DFT results

tetragonal Ag₂HgGeSe₄ in I4̄, temperature: 300 by Boltzmann equation in r²SCAN => average phonon broadening relative to mode frequency at 300 K from the BTE with the r2SCAN functional 13.04 %
beta-CuAlO₂ by Boltzmann equation in r²SCAN => average phonon broadening relative to mode frequency at 300 K from the BTE with the r2SCAN functional 11.33 %
Cs4HgZnP2 in R-3m, temperature: 300 by Boltzmann equation in r²SCAN => average phonon broadening relative to mode frequency at 300 K from the BTE with the r2SCAN functional 17.52 %